Calculated properties

r²SCAN run on cubic CaLaNi4 (F-43m) finished: states at the Fermi level per eV per atom of its element (Ca 3d) = 0.21, states at the Fermi level per eV per atom of its element (La 5d) = 0.55, states at the Fermi level per eV per atom of its element (La 4f) = 0.058, states at the Fermi level per eV per atom of its element (Ni 3d) = 0.92
r²SCAN run on tetragonal CoFeP2Sr (I-4m2) finished: mean interband ε2 from 800 to 2500 nm = 22
r²SCAN run on Nb6CdSi (F4132) finished: shear modulus = 58 GPa, Young's modulus = 155 GPa
GGA-PBEsol run on (20-21)-oriented hexagonal B2Ru3Y surface (P6/mmm) finished: surface energy = 2.48 J/m2
r²SCAN run on monoclinic HgNa2S4Th (P2/m) finished: energy above hull = 73 meV/atom, cohesive energy = 3.97 eV/atom, density = 5.34 g/cm³, formation energy with spin-orbit coupling = -1.425 eV/atom
AM05 run on triclinic GeIn2S5 (P1) finished: mean electron mass = 0.31 m_e
r2SCAN with spin–orbit coupling run on C8H8O5 (P-1) finished: valence spin splitting = 0.00 meV, valence spin splitting coefficient α = 0.00 eV Å, conduction spin splitting = 0.00 meV, conduction spin splitting coefficient α = 0.00 eV Å
rev-vdW-DF2 run on C2HgN2Se2 (C2/m), at 2 GPa (remark: doubtful) finished: mean electron mass = 0.76 m_e